Calculated properties

- Fr$_2$LiAcCl$_6$ (Fm$\bar{3}$m): hybrid DFT (HSE06) calculated minimum direct band gap 6.39 eV, calculated fundamental gap including spin–orbit effects 6.37 eV, calculated E$_g$^dir (with SOC) 6.37 eV
- LiLu(CN$_2$)$_2$ (Pbcn): DFT (r2SCAN) electric field gradient V$_{zz}$ at Li -0.027 ×10²¹ V/m², EFG asymmetry parameter η at the Li site 0.31, abs(C$_Q$) for Li 0.027 MHz, position of the highest-frequency peak in the lithium NQR spectrum 0.014 MHz, electric field gradient V$_{zz}$ at Lu 9.27 ×10²¹ V/m², EFG asymmetry parameter η at the Lu site 0.16
- half-Heusler titanium nickel tin: HSEsol enthalpy of formation -0.6 eV/atom
- CdO (R3m): hybrid DFT (HSE06) calculated band gap 1.1 eV; vs lab value: CdO (Fm-3m): optical gap 2.5 eV (direct)
- NiCuZnAl (P4mm): DFT (r2SCAN) mean net atomic charge of Ni from Bader analysis -1.21 e, mean net atomic charge of Cu from Bader analysis -0.74 e, mean net atomic charge of Zn from Bader analysis 0.17 e, mean net atomic charge of Al from Bader analysis 1.78 e
- NaP15 (P-1), S on P's site, site 2i at 0.11 0.91 0.35: hybrid DFT (HSE06) (+/0) CTL above the VBM 1.75 eV, (+/0) CTL below the CBM 0.29 eV, (0/-) CTL above the VBM 1.76 eV, (0/-) CTL below the CBM 0.28 eV
- ThWO$_4$(TeO$_3$) (P2$_1$/c): DFT (r2SCAN) Th phonon band center 115 cm⁻¹, W phonon band center 196 cm⁻¹, Te phonon band center 186 cm⁻¹, O phonon band center 442 cm⁻¹
- germanium dioxide (Pna2$_1$): DFT (r2SCAN) vibrational frequency with the highest IR intensity 839 cm⁻¹, absolute infrared intensity of the most intense band 420 km/mol, sum of infrared (IR) band intensities 1751 km/mol, max. polar LO freq. 965 cm⁻¹
- Ta$_2$NbIr (Fm$\bar{3}$m): rMS-RPBEl enthalpy of formation -0.4 eV/atom
- non-crystalline Si$_{0.66}$Ge$_{0.28}$Ca$_{0.06}$O$_{1.94}$: r2SCAN+rVV10 (remark: a learned potential made the glass) density 2.682 g/cm³, Young's modulus 62.008 GPa, cation coordination number (mean) 4.127, average bond length d$_{avg}$ 1.722 Å, formation energy per atom -2.630 eV/atom
- C12H17N3O2S (P-1): r2SCAN+rVV10 minimum H–N interatomic distance 1.05 Å, minimum C–H interatomic distance 1.09 Å, minimum C–N interatomic distance 1.16 Å, minimum C–O interatomic distance 1.24 Å, first-neighbor distance r(C–C) 1.39 Å, minimum C–S interatomic distance 1.74 Å
- SrRh$_2$(SeO$_3$)$_4$ (P2/m), electron carriers: HSE06+SOC absolute Seebeck coefficient S(T = 900 K) at doping level N = 1e+18 cm⁻³ -793 μV/K, absolute Seebeck coefficient S(T = 900 K) at doping level N = 1e+19 cm⁻³ -595 μV/K, absolute Seebeck coefficient S(T = 900 K) at doping level N = 1e+20 cm⁻³ -397 μV/K, absolute Seebeck coefficient S(T = 900 K) at doping level N = 1e+21 cm⁻³ -203 μV/K
- dizirconium silicide (I4/mmm): DFT (r2SCAN) density of states at the Fermi energy 0.54 per eV per atom
- MnNiCuAl (F$\bar{4}$3m): DFT (r2SCAN) reflectance at 450 nm 42 %, reflectance at 550 nm 45 %, reflectance at 633 nm 48 %, reflectance at 650 nm 49 %
- CuScW2O8 (P-1), holes: r2SCAN+SOC (remark: The undoped crystal's own electrons and holes change the coefficient by 10 μV/K or more up to 10¹⁹ per cm³ at 900 K, and the second set's often at heavier doping and lower temperature too. Those values, of which some even have their sign reversed, hang on the gap, and on giving electrons and holes the same relaxation time. r2SCAN usually makes a gap too narrow. HSE06 gives these bands a gap of 2.08 eV) absolute Seebeck coefficient S(T = 900 K) at doping level N = 1e+18 cm⁻³ -37 μV/K, absolute Seebeck coefficient S(T = 900 K) at doping level N = 1e+19 cm⁻³ 532 μV/K, absolute Seebeck coefficient S(T = 900 K) at doping level N = 1e+20 cm⁻³ 385 μV/K, absolute Seebeck coefficient S(T = 900 K) at doping level N = 1e+21 cm⁻³ 190 μV/K
- TlGeF$_5$ (C2/c): DFT (r2SCAN) energy above the convex hull 0.0 meV atom⁻¹, cohesive energy (E$_{coh}$) 3.99 eV/atom, density 5.64 g/cm³, energy of formation including the spin-orbit interaction -2.478 eV/atom